Computed values

Calculations on zinc-blende CoO [F-43m] (element: Co) with PBEsol+U+V yield an average Hubbard interaction ⟨U⟩ by the linear-response (LR) method of 7.31 eV, an average metal–ligand intersite Hubbard V from linear response of 1.04 eV and a d-state share of the valence band edge calculated with PBEsol+U+V of 32 %.
With PBEsol+U+V, we obtain for Fe₂VS₄ [Cc] (element: Fe) an average Hubbard interaction ⟨U⟩ by the linear-response (LR) method of 6.11 eV, an average metal–ligand intersite Hubbard V from linear response of 0.48 eV and a d-state share of the valence band edge calculated with PBEsol+U+V of 20 %.
With PBEsol+U+V, we obtain for Ni₄CoO₄(PO₄) [I4̄m2] (element: Co) an average Hubbard interaction ⟨U⟩ by the linear-response (LR) method of 6.96 eV, an average metal–ligand intersite Hubbard V from linear response of 1.31 eV and a d-state share of the valence band edge calculated with PBEsol+U+V of 18 %.
With PBEsol+U+V, we obtain for Mn₄AsCl₅ [C2/m] (element: Mn) an average Hubbard interaction ⟨U⟩ by the linear-response (LR) method of 5.46 eV, an average metal–ligand intersite Hubbard V from linear response of 0.15 eV and a d-state share of the valence band edge calculated with PBEsol+U+V of 25 %.
With PBEsol+U+V, we obtain for BiMnO₃ [C2/c] (element: Mn) an average Hubbard interaction ⟨U⟩ by the linear-response (LR) method of 7.53 eV, an average metal–ligand intersite Hubbard V from linear response of 1.05 eV and a d-state share of the valence band edge calculated with PBEsol+U+V of 20 %.
Calculations on K4Co3FeO8 [P4mm] (element: Co) with PBEsol+U+V yield an average Hubbard interaction ⟨U⟩ by the linear-response (LR) method of 6.69 eV, an average metal–ligand intersite Hubbard V from linear response of 1.16 eV and a d-state share of the valence band edge calculated with PBEsol+U+V of 14 %.